{"compound": "tetragonal FePd₅Au₄", "space_group": "P4/mmm", "method": "r²SCAN", "maximum ρλ over the transport axes [×10⁻¹⁶ Ω m²]": 22.8}
{"compound": "triclinic C₂₆H₂₈Cl₂CuN₄O₈", "space_group": "P1̄", "method": "r2SCAN+rVV10", "unsigned quadrupole coupling constant (QCC) of Cl [MHz]": 25.6, "highest-frequency Cl NQR line [MHz]": 12.9}